Calculated properties

* monoclinic SnSO4 (P2_1/c): r2SCAN shifted to the HSE06 gap direct optical absorption onset E_onset at 1 μm⁻¹ 5.64 eV, calculated onset–gap separation (E_onset − E_gap) 0.14 eV, direct optical absorption onset E_onset at 10 μm⁻¹ 5.79 eV, direct absorption coefficient at 589 nm 0.00 per μm, ideal solar conversion efficiency of a 0.5 micron thick PV cell without phonon-assisted absorption 0.0 %
* GaSe(0001) (P6_3/mmc)/rhombohedral RbHoSe2(0001) interface: r2SCAN+rVV10 with HSE06 band edges (remark: 4f levels left out) valence-band edge of GaSe above that of RbHoSe2 -1.60 eV, conduction-band edge of GaSe above that of RbHoSe2 -2.37 eV